DFT results

At the DFT-r2SCAN level, NaMg4Ta9Zn2B24 (#191) shows a unit-cell volume (40 atoms) of 469.2 Å³.

At the DFT-r2SCAN level, In6SbAs5 (Cm) shows a unit-cell volume (24 atoms) of 720.3 Å³.